DFT results

Mn5Co6Al (Cmmm) by r²SCAN with spin–orbit coupling => magnetic hardness parameter 0.13, spin magnetisation 1.70 T